When LiF5 (I41/amd, no. 141) is calculated with PET-MAD-S 1.6 (machine-learned potential), the conventional cell volume (Z = 4) is 284.2 Å³. When BaPtP6 (C2/m) is calculated with vdW-DF, the conventional cell volume (Z = 2) is 387.4 Å³. We ran r2SCAN on beta-ditantalum hydride and found that its conventional cell volume is 77.34 Å³, its number of atoms in the cell is 6 and its volume per atom is 12.89 Å³. When LuNaO2 (R-3m, no. 166) is calculated with PBE, the conventional cell volume (hexagonal axes, Z = 3) is 162.3 Å³. We ran LDA on Sn2S3Se (Ima2, no. 46) and found that its conventional cell volume is 555.4 Å³ and its number of formula units Z is 4. When Al2TaNb (Cmmm, no. 65) is calculated with LDA, the conventional cell volume (8 atoms) is 127.9 Å³. We ran r2SCAN on PbAu2Ca2 (P4/mbm, no. 127) and found that its conventional cell volume is 249.0 Å³, its number of atoms in the cell is 10 and its volume per atom is 24.90 Å³. When alpha-carbon monoxide (P213, no. 198) is calculated with vdW-DF3-opt2, the conventional cell volume is 160.5 Å³, the number of formula units Z is 4 and the volume per atom is 20.06 Å³. When Mg2InTaO6 (R3) is calculated with r2SCAN, the conventional cell volume (hexagonal axes, Z = 3) is 336.0 Å³. When AlSrB3O7 (Cmme, no. 67) is calculated with r2SCAN, the conventional cell volume (48 atoms) is 422.9 Å³ and the volume per atom is 8.810 Å³. When GaPt3 (Imma, no. 74) is calculated with PBE, the conventional cell volume (16 atoms) is 245.4 Å³. We ran PET-OMat-S (machine-learned potential) on TeSeO6 (Pmma, no. 51) and found that its conventional cell volume is 221.5 Å³, its number of formula units Z is 2 and its volume per atom is 13.84 Å³. We ran r2SCAN+rVV10 on AuSbSe2 (C2/c, no. 15) and found that its conventional cell volume is 859.8 Å³ and its number of atoms in the cell is 32. We ran LAK on full-Heusler AlFe2Nb and found that its conventional cell volume (Z = 4) is 210.2 Å³. We ran PBE+U on V5K2Rb2O12 (P-3m1, no. 164) and found that its conventional cell volume is 270.5 Å³, its number of formula units Z is 1 and its volume per atom is 12.88 Å³. When NbAs (niobium arsenide) (P63/mmc, no. 194) is calculated with CHGNet 0.3.0 (machine-learned potential), the conventional cell volume (Z = 2) is 72.43 Å³ and the volume per atom is 18.11 Å³.